{"formula": "lithium beryllium antimonide (LiBeSb)", "sg": "P6_3mc", "xc": "PET-OMat-S+D3(BJ) (machine-learned potential)", "conventional cell volume (6 atoms) [Å³]": 96.46, "volume per atom [Å³]": 16.08}
{"formula": "ZnCdSSe", "sg": "P6_3mc", "xc": "PBEsol", "unit cell volume (8 atoms) [Å³]": 188.1}
{"formula": "AgSbSe3", "sg": "C2/m", "xc": "r2SCAN", "volume of the unit cell (Z = 4) [Å³]": 549.1}
{"formula": "barium manganese osmium oxide (BaMnOsO6)", "sg": "P-31m", "xc": "PBEsol", "unit cell volume [Å³]": 254.3, "number of formula units Z": 2}
{"formula": "Sr2ZrTiO6", "sg": "P21/c", "xc": "r2SCAN", "volume of the conventional unit cell (20 atoms) [Å³]": 258.0, "volume per atom [Å³]": 12.90}
{"formula": "BaSn3", "sg": "P63/mmc", "xc": "r2SCAN", "volume of the conventional unit cell (8 atoms) [Å³]": 258.5, "volume per atom [Å³]": 32.31}
{"formula": "lead zinc sulfide (PbZn3S4)", "sg": "P-43m", "xc": "r2SCAN", "unit cell volume [Å³]": 184.5, "number of formula units Z": 1}
{"formula": "Ge3STe2", "sg": "I4/mmm", "xc": "PBEsol", "cell volume [Å³]": 284.7, "number of atoms in the cell": 12, "volume per atom [Å³]": 23.72}
{"formula": "barium hafnium zirconium oxide (Ba2HfZrO6)", "sg": "P4/mmm", "xc": "PBEsol+U", "unit-cell volume [Å³]": 144.9, "number of atoms in the cell": 10}
{"formula": "sodium thorium gold selenide (Na2ThAu2Se4)", "sg": "C2/m", "xc": "PBEsol", "unit cell volume [Å³]": 427.5, "number of formula units Z": 2, "volume per atom [Å³]": 23.75}
{"formula": "NiAs-type manganese antimonide", "sg": "P6_3/mmc", "xc": "r2SCAN", "conventional cell volume [Å³]": 86.44, "number of atoms in the cell": 4}
{"formula": "Al5Ga3Te3Se3S2", "sg": "Pm", "xc": "PET-OMAD-S+D3(BJ) (machine-learned potential)", "conventional cell volume [Å³]": 389.5, "number of atoms in the cell": 16}